Simulation summary

At the r2SCAN level, ZrIn3 (I4/mmm) shows a 4d-projected local density of states at the Fermi level per eV per zirconium atom of 0.80, a 5s-projected local density of states at the Fermi level per eV per indium atom of 0.018 and a 5p-projected local density of states at the Fermi level per eV per indium atom of 0.13.
According to r²SCAN+rVV10, Ba2 Bi1 Mg1 Sb1 (Cmc2<sub>1</sub>, orthorhombic) (for T = 600 K) has a 3rd-order/2nd-order force ratio in percent for thermal displacements with classical statistics of 27, a percentage contribution of four-phonon processes to the scattering of heat-carrying phonons of 13 and a coherence contribution to lattice thermal conductivity in percent of 12.